Calculated properties

AuLi₅O₄ (I4̄) / r2SCAN meta-GGA / volume of the unit cell (20 atoms): 192.8 Å³
As₂Sb₂SeSTe₄ (P2/m) / rVV10 / volume of the unit cell: 295.8 Å³ / number of atoms in the cell: 10
Ir₂SrBa₇S₁₂ (R32) / r2SCAN meta-GGA / volume of the unit cell (hexagonal axes): 1767 Å³ / number of formula units Z: 3
InHgKCs₂TeS₃ (P2₁/c) / r2SCAN meta-GGA / volume of the unit cell (Z = 4): 1307 Å³ / volume per atom: 36.31 Å³
Cr3Si-type AlMo₃ / DFT (PBE) / volume of the unit cell: 122.5 Å³ / number of formula units Z: 2 / volume per atom: 15.31 Å³
Sc₄TeSe₅ (C2) / HSE06 hybrid DFT / volume of the unit cell: 504.4 Å³ / number of atoms in the cell: 20
Ga₂CdS₂Se₂ (P1) / r2SCAN meta-GGA / volume of the unit cell (7 atoms): 171.4 Å³ / volume per atom: 24.49 Å³
Nb3Co2In3 (P-62m) / r2SCAN meta-GGA / volume of the unit cell: 138.1 Å³ / number of atoms in the cell: 8
NiCoY₆Te₂ (Pm) / r2SCAN meta-GGA / volume of the unit cell (10 atoms): 260.3 Å³
inverse spinel cobalt gallate (Imma) / r2SCAN+U+rVV10 / volume of the unit cell: 285.3 Å³ / number of atoms in the cell: 28
Rh₆Mg₅As₆ (Im3̄m) / r2SCAN meta-GGA / volume of the unit cell: 554.5 Å³ / number of atoms in the cell: 34
Ni₂Ru₃Fe₃Co₈ (Fmm2) / SevenNet-l3i5 (machine-learned potential) / volume of the unit cell: 723.7 Å³ / number of formula units Z: 4 / volume per atom: 11.31 Å³
BiRbGeS₄ (P2₁/c) / PBE0 / volume of the unit cell (28 atoms): 813.7 Å³
LiLuO2 (R-3m) / HSE06 hybrid DFT / volume of the unit cell (hexagonal axes, 12 atoms): 139.1 Å³
KUTiO5 (C2/c) / r2SCAN+U / volume of the unit cell: 526.7 Å³ / number of atoms in the cell: 32
tetragonal AgCsCl₂ / HSE06 hybrid DFT / volume of the unit cell (8 atoms): 261.6 Å³
In₂NbTi₂Li (P4/mmm) / r2SCAN meta-GGA / volume of the unit cell (6 atoms): 110.9 Å³
TiSr₂SiO₆ (P1̄) / r2SCAN meta-GGA / volume of the unit cell: 1176 Å³ / number of formula units Z: 8
VSiGe (P3₂12) / AM05 / volume of the unit cell (Z = 3): 120.1 Å³
NiCo₃Ta₈ (P422) / PET-OMat-S (machine-learned potential) / volume of the unit cell (Z = 1): 186.7 Å³
CoFe₂ (I4/mmm) / r2SCAN meta-GGA / volume of the unit cell: 68.94 Å³ / number of formula units Z: 2
BiSrO₂I (Cmcm) / r2SCAN meta-GGA / volume of the unit cell (20 atoms): 466.4 Å³
NiMnO₅S (C2/m) / r2SCAN meta-GGA / volume of the unit cell (32 atoms): 410.9 Å³ / volume per atom: 12.84 Å³
caesium tetrachloroaurate (C2/c) / r2SCAN meta-GGA / volume of the unit cell (24 atoms): 780.2 Å³ / volume per atom: 32.51 Å³
CuMo₃ (Immm) / DFT (PBEsol) / volume of the unit cell: 116.3 Å³ / number of formula units Z: 2
In3Sn (Cm) / DFT (PBEsol) / volume of the unit cell (8 atoms): 230.4 Å³
NiYSe (Amm2) / optPBE-vdW / volume of the unit cell: 111.3 Å³ / number of atoms in the cell: 6 / volume per atom: 18.55 Å³
CdMg₄S₅ (I4̄m2) / PET-OMAD-S (machine-learned potential) / volume of the unit cell (20 atoms): 459.3 Å³
TcReB₄ (C2/m) / MACE-MPA-0 (machine-learned potential) / volume of the unit cell (Z = 4): 217.2 Å³
Rb2LiCdF6 (Fm-3m) / MS0 / volume of the unit cell (40 atoms): 601.8 Å³
MgInGa (I-4m2) / PET-MAD-S 1.6 (machine-learned potential) / volume of the unit cell: 144.4 Å³ / number of formula units Z: 2
GaGe₆As (I4̄2m) / r2SCAN meta-GGA / volume of the unit cell (Z = 2): 368.3 Å³